Calculated properties

formula, symmetry, functional, result
Sr8ZnAg, Cmmm, DFT-r2SCAN, unit-cell volume (Z = 2) 895.3 Å³
HfTaMo2, P4/mmm, PET-OMAD-S (machine-learned potential), unit-cell volume (4 atoms) 68.03 Å³